Calculated properties

[DFT-HSE06] Pd2AsO4 (P-1): maximum magnitude of the atomic-sphere moment μ(Pd) = 0.56 Bohr magnetons
[DFT-HSE06] K2NaSnF8 (P2/m): maximum magnitude of the atomic-sphere moment μ(F) = 0.48 Bohr magnetons
[DFT-HSE06] NiMnO2(OH) (Cmc21): maximum magnitude of the atomic-sphere moment μ(Mn) = 3.30 Bohr magnetons, maximum magnitude of the atomic-sphere moment μ(Ni) = 1.70 Bohr magnetons
[DFT-HSE06] Rb2UBr4Cl2 (C2/m): maximum magnitude of the atomic-sphere moment μ(U) = 1.87 Bohr magnetons